* monoclinic Na3SbO4 (P2/c, No. 13): derived from HSE06, and from the study of self-trapping (r2SCAN+rVV10, with the carrier's self-interaction removed) calculated band gap less the depth of the self-trapped hole's level 1.88 eV
* tetragonal Ba3Cu2Sc2O5S2 (I4/mmm, No. 139), electron transport: HSE06+SOC Seebeck coefficient at 900 K (doping 1e+18 per cm³) -544 μV/K, Seebeck coefficient at 900 K (doping 1e+19 per cm³) -348 μV/K, Seebeck coefficient at 900 K (doping 1e+20 per cm³) -165 μV/K, Seebeck coefficient at 900 K (doping 1e+21 per cm³) -100 μV/K
* Si, pair made of a Sn substitutional and a single vacancy: HSE (remark: the host may rearrange around v_Si(-2)) binding energy (positive if they attract) (Sn_Si(0) + v_Si(-2) → Sn_Si–v_Si(-2)) 1.31 eV
* tetragonal Ho5Ir4Si10 (P4/mbm, No. 127): r²SCAN states at the Fermi level 0.35 per eV per atom
* cubic ordered V3Ge0.5Si0.5 (Pm-3, No. 200): r²SCAN bulk modulus 201 GPa
* orthorhombic BiInS3 (Pnma, No. 62): r2SCAN+SOC valence spin splitting 0.00 meV, valence spin splitting coefficient α 0.00 eV Å, conduction spin splitting 0.00 meV, conduction spin splitting coefficient α 0.00 eV Å
* orthorhombic SrCa2Ge4 (Immm, No. 71): r²SCAN wavelength (dip in reflectance) 720 nm, reflectance (dip in reflectance) 23 %
* glassy La2Si2O7, interstitial H, mean over sites: HSE (remark: this method missed its lab check; a learned potential made the glass; only 2 of 6 sites gave a value) vertical level above valence band (charge 0 to -1) 5.82 eV, vertical level below conduction band (charge 0 to -1) 0.21 eV
* ζ′-Au5Sn, +1.5% uniaxial strain along [0001], other dimensions held: HSE lowest optical phonon at the zone centre (negative if imaginary) 34.33 cm⁻¹
* monoclinic Ag2ZnSiO4 (Pc, No. 7): r²SCAN electron Frohlich coupling 1.51, electron polaron binding 72 meV, electron polaron mass 0.46 m_e, mean longitudinal polar phonon 47 meV
* Sc2CuSb (Amm2): r²SCAN field gradient Vzz (Cu) -0.92 ×10²¹ V/m², field gradient's asymmetry (Cu) 0.79, quadrupole coupling size (Cu) 4.89 MHz, highest NQR line (Cu) 2.69 MHz, field gradient Vzz (Sb) -6.33 ×10²¹ V/m², field gradient's asymmetry (Sb) 0.54
* monoclinic SiCl2 (C2/c, No. 15): r2SCAN+rVV10 hole mass (at 3° from [101]) 3.1 m_e, hole mass (at 19° from [10−1]) 37 m_e
* monoclinic FeCoC (P2/m, No. 10), spins parallel: HSE magnetic moment 0.5 μB per atom
* monoclinic CrIrO4 (P2/c, No. 13): r2SCAN+U resistivity times mean free path along worst axis 45.6 ×10⁻¹⁶ Ω m², spin polarisation of current 85 %
* rhombohedral Pd2PtAg2 (R-3m, No. 166): r²SCAN mean interband ε2 from 800 to 2500 nm 45
* tetragonal AgV2Ga4 (I4/mmm, No. 139): PET-OMAD-S (machine-learned potential) (remark: without LO-TO splitting) highest zone-center phonon 281 cm⁻¹